Simulation summary

Crystal & Space group & System & Method & r2SCAN-calculated adhesion work W_adh at the interface with GaN(10−10) [J m⁻²] \\
\hline
dizirconium silicide & I4/mcm, No. 140 & partner: GaN(10-10), face: (1 0 0) & r2SCAN meta-GGA & 2.28 \\